Computed values

Calculations on interstitial H in NaInO2 (R-3m) with a hydrogen-like model (on r²SCAN+rVV10's band mass) (remark: a hydrogen-like estimate) yield a HSE06 donor ionisation energy of interstitial hydrogen (level below EC) of 0.05 eV and a HSE06 depth of the defect's deepest level from the nearer band edge of 0.05 eV.